Computed values

NbZrSb (space group I4/mmm) was studied in DFT (r2SCAN), where its E_above_hull equals 0.0 meV per atom, its atomisation energy per atom equals 5.52 eV per atom, its density of states at the Fermi level equals 0.58 per eV per atom, its γ_band equals 4.08 mJ/(mol K²), its mass density equals 7.99 g/cm³ and its E_form (SOC) equals -0.627 eV per atom.

Within DFT (r2SCAN), Pd5CuAl4 (space group P4/mmm) is found to have an E_above_hull of 32 meV per atom, an atomisation energy per atom of 4.66 eV per atom, a density of states at the Fermi level of 0.33 per eV per atom, a γ_band of 7.7 mJ/(mol K²) and a mass density of 8.37 g/cm³.